Calculated properties

Within r2SCAN, GaMg$_{3}$ (P6$_{3}$/mmc) is found to have a states at the Fermi level per eV per atom of its element (Ga 4s) of 0.078 and a states at the Fermi level per eV per atom of its element (Ga 4p) of 0.65.
Within SevenNet-0 (machine-learned potential), Ag$_{2}$GaMnSe$_{4}$ (Fmm2) is found to have an energy relative to the I-4 order of 9.055 meV/atom.
Fe5Co6Al (Immm) was studied in r2SCAN, where its log moment slope with log volume equals 0.32 and its hydrostatic bulk modulus equals 202 GPa.
Y3RhZn2 (P4/mmm) was studied in PET-OMat-S (machine-learned potential), where its bulk modulus equals 70 GPa.
Sb$_{2}$Sn$_{2}$Te$_{5}$ (P$\bar{3}$m1) was studied in r2SCAN+rVV10, where its field gradient Vzz (Sn) equals -4.66 ×10²¹ V/m², its field gradient's asymmetry (Sn) equals 0.00, its field gradient Vzz (Sb) equals 1.27 ×10²¹ V/m², its field gradient's asymmetry (Sb) equals 0.00, its quadrupole coupling size (Sb) equals 16.7 MHz and its highest NQR line (Sb) equals 5.00 MHz.
Chevrel-phase AgMo$_{6}$S$_{8}$ was studied in r2SCAN, where its states at the Fermi level equals 0.53 per eV per atom.
C$_{6}$H$_{4}$BrCu$_{2}$N$_{5}$ (Cc) was studied in r2SCAN+rVV10, where its electrons per atom (filled shells, Cu 3d) equals 9.7, its band centre from the valence band top (filled shells, Cu 3d) equals -1.10 eV, its electrons per atom (filled shells, C 2p) equals 2.4, its band centre from the valence band top (filled shells, C 2p) equals -6.18 eV, its electrons per atom (filled shells, N 2p) equals 3.1 and its band centre from the valence band top (filled shells, N 2p) equals -5.86 eV.
Within r2SCAN, Ca2Ce3PuN6 (C2/m) is found to have a states at the Fermi level of 0.80 per eV per atom.
Within r2SCAN with HSE06 band edges, the point defect K$_{Cs}$ in Cs$_{3}$H$_{5}$Zn (I4/mcm) (site 8h at 0.18 0.68 0, in equilibrium with the phases into which the crystal would decompose) is found to have a formation energy with Fermi level at valence band top (charge +2) of -1.58 eV, a formation energy with Fermi level at valence band top (charge +1) of 0.02 eV, a formation energy with Fermi level at valence band top (charge 0) of 0.19 eV, a formation energy with Fermi level at valence band top (charge -1) of 4.13 eV and a formation energy with Fermi level at valence band top (charge -2) of 8.34 eV.
monoclinic copper germanium sulfide (Cc) was studied in r2SCAN, where its mean Bader basin volume (Cu) equals 13.5 Å³, its mean Bader basin volume (Ge) equals 13.7 Å³ and its mean Bader basin volume (S) equals 23.0 Å³.
Within HSE06, As$_{4}$Ga$_{4}$HgS (R3m) is found to have a calculated band gap of 1.1 eV.
Within r2SCAN, recoil-free γ-ray resonance absorption by ruthenium-99 in GaRu$_{2}$Y$_{2}$ (Immm) is found to have an isomer shift against Ru metal (Ru) of 0.07 mm/s, a quadrupole coupling (Ru) of -0.63 mm/s, a field gradient Vzz (Ru) of -8.08 ×10²¹ V/m² and a field gradient's asymmetry (Ru) of 0.21.